Computed values

According to r2SCAN, Mn5Pt6Ga (space group Immm) has a field gradient Vzz (Ga) of -1.64 ×10²¹ V/m², a field gradient's asymmetry (Ga) of 0.49, a quadrupole coupling size (Ga) of 6.76 MHz and a highest NQR line (Ga) of 3.51 MHz.

At the r2SCAN+rVV10 level, CuNi2Ca2 (space group Immm, no. 71) shows a shear modulus of 34 GPa and a Young's modulus of 87 GPa.

At the r2SCAN+rVV10 with HSE06 band edges level, the Mg_Ga defect in GaBa2GeN (space group P21/m, no. 11) (defect formation energy minimized over growth conditions) (remark: further charges may be stable) shows a formation energy with Fermi level in mid gap of 0.94 eV.

As measured, Ti2O3 (R-3c) has a density of 4.6 g/cm³ (trigonal) and a cohesive energy of 6.641 eV per atom (heats of formation). According to r2SCAN+rVV10, tistarite (titanium(III) oxide) has a density of 4.66 g/cm³, an energy above competing phases of 19 meV/atom, a cohesive energy of 6.90 eV/atom and a states at Fermi level of 0.22 per eV per atom.

According to HSE06, NpNa2O3 (space group C2/m, no. 12) has a calculated band gap of 3.3 eV.

According to r2SCAN, LiGe2VO6 (space group P21/c, no. 14) has a density of 4.51 g/cm³, an energy above competing phases of 8 meV/atom and a cohesive energy of 5.22 eV/atom.

At the r2SCAN level, the Zn 2p core level of ZnBa2O3 (space group C2/c, no. 15) (reference: zinc, in space group 194) shows a binding energy from the valence band top of 1019.77 eV, a binding energy shift of -2.03 eV, an initial state part of the shift of -3.78 eV and a screening part of the shift of 1.75 eV.

At the r2SCAN level, RbCdIrBr4Cl2 (space group C2) (+1.2% biaxial strain in the (100) plane) (remark: without LO-TO splitting) shows a highest zone-center phonon of 309 cm⁻¹.

In the lab, CdEuGeSe4 (Ama2) shows a band gap of 2.25 eV (orthorhombic). At the PBE0 level, CdEuGeSe4 (space group Ama2, no. 40) shows a calculated least direct gap of 2.59 eV.

At the PBEsol level, AuRhFe2 (space group C2/m, no. 12) shows a density of states within about 0.4 eV of the Fermi level of 0.832 states/eV per atom, a spin polarisation near the Fermi level of -31.08 % and a largest spin moment on one atom of 2.903 μB.

According to r2SCAN + spin-orbit coupling, C9H6O4Zn (space group P21/c, no. 14) has a valence spin splitting of 0.00 meV, a valence spin splitting coefficient α of 0.00 eV Å, a conduction spin splitting of 0.00 meV and a conduction spin splitting coefficient α of 0.00 eV Å.

According to r2SCAN+rVV10, rubidium pentasulfide (space group P212121, no. 19) has an elastic constant (C44) of 6.7 GPa, an elastic constant (C55) of 7.1 GPa and an elastic constant (C66) of 8.5 GPa.

According to r2SCAN+U, GaFe2O4 (space group C2/c, no. 15) has an energy above hull of 15 meV/atom and a density of 5.48 g/cm³.

At the SOGGA11 level, V2C (space group P-31m) shows a lowest optical phonon at the zone centre (negative if imaginary) of 180.9 cm⁻¹.

At the GW (G₀W₀@HSE06) level, GaSc2N3 (space group C2/c, no. 15) (at the lattice parameters of Sc2InN3) shows a calculated band gap of 2.2 eV.

According to r2SCAN, Ga3ZnCu6 (space group P21/m, no. 11) has a states at the Fermi level per eV per atom of its element (Cu 3d) of 0.094, a states at the Fermi level per eV per atom of its element (Zn 3d) of 0.008, a states at the Fermi level per eV per atom of its element (Ga 4s) of 0.078 and a states at the Fermi level per eV per atom of its element (Ga 4p) of 0.34.

According to r2SCAN, SnPt9Y2 (space group P4/mmm, no. 123) has a mean Bader charge (Y) of 1.80 e, a mean Bader charge (Pt) of -0.54 e and a mean Bader charge (Sn) of 1.24 e.

At the r2SCAN+rVV10 level, Bi2Ba6AsN (space group P21/c, no. 14) shows an elastic constant (C44) of 17.3 GPa, an elastic constant (C55) of 15.3 GPa, an elastic constant (C66) of 16.2 GPa, an elastic constant (C15) of 1.3 GPa, an elastic constant (C25) of 1.7 GPa and an elastic constant (C35) of -3.7 GPa.

According to LDA+U, MnAg2SiS4 (space group I-42m, no. 121) (parallel spin alignment) has a volume of 20 Å³ per atom.

At the r2SCAN+rVV10 level, Ag4Sb3Se8 (space group R-3m, no. 166) shows a states at Fermi level with spin-orbit coupling of 0.61 per eV per atom.

According to r2SCAN, Ta5Ge3B (space group P63/mcm, no. 193) has a width of the hyperbolic range of photon energy of 0.00 eV, a chroma C* of 4, a lightness L* of 78.1, a redness a* of 0.00, a yellowness b* of 4 and a least plasma energy over polarisations of 3.41 eV.

According to r2SCAN + spin-orbit coupling, WK3N3 (space group Cmcm, no. 63) has a valence spin splitting of 0.00 meV, a valence spin splitting coefficient α of 0.00 eV Å, a conduction spin splitting of 0.00 meV and a conduction spin splitting coefficient α of 0.00 eV Å.

At the r2SCAN+rVV10 level, CoY5Te2 (space group Pnma, no. 62) shows a magnetic moment of 0.0 μB per atom.

At the MACE-MPA-0 (machine-learned potential) level, CdBa2O3 (space group Immm, no. 71) shows a lowest optical phonon at the zone centre (negative if imaginary) of -114.4 cm⁻¹.

According to r2SCAN, the (100) surface of HfRh4Zn2Ga (space group P4/mmm) (ending in HfRh2Zn over Rh2ZnGa) has a work function of 4.5 eV.

According to r2SCAN+rVV10, C11H13Cl2N3OPt (space group P-1, no. 2) has a formation energy of -0.2 eV per atom.

According to r2SCAN, the (110) surface of Al8SbAs7 (space group F-43m) (ending in Al4As4 over Al4SbAs3 and, on the other side, ending in Al4SbAs3 over Al4As4) has a mean surface energy of 0.79 J/m², an empty surface states below conduction bottom of 0.26 eV and a mean tensile surface stress averaged over directions of 0.6 N/m.

At the r2SCAN+rVV10 level, C7H6N2S2 (space group P21/c, no. 14) shows an electron mass (along b) of 1.6 m_e, an electron mass (at 21° from a) of 3.6 m_e and an electron mass (at 16° from [101]) of 6.3 m_e.

According to r2SCAN with HSE06 band edges, interstitial O in BaCl2·H2O (space group Pnma) has a transition level below conduction band (+2/+1) of 6.52 eV, a transition level above valence band (+1/0) of 0.98 eV, a transition level below conduction band (+1/0) of 5.63 eV, a transition level above valence band (0/-2) of 2.73 eV and a transition level below conduction band (0/-2) of 3.89 eV.

At the r2SCAN with HSE06 band edges level, the V_La defect in CuLa3GeS7 (space group P63, no. 173) (defect formation energy minimized over growth conditions) (remark: further charges may be stable) shows a formation energy with Fermi level at valence band top (charge +3) of 2.21 eV, a formation energy with Fermi level at valence band top (charge +1) of 2.10 eV, a formation energy with Fermi level at valence band top (charge -1) of 3.81 eV, a formation energy with Fermi level at valence band top (charge -2) of 4.16 eV and a formation energy with Fermi level at valence band top (charge -3) of 5.53 eV.

According to PBEsol, LaPdSi (space group I41md) (+2.25% uniaxial strain along [110], other dimensions held) has a lowest optical phonon at the zone centre (negative if imaginary) of 68.91 cm⁻¹.

At the r2SCAN level, Ga4Mg3Ca (space group P4/mmm, no. 123) shows a resistivity times mean free path along worst axis of 13.0 ×10⁻¹⁶ Ω m².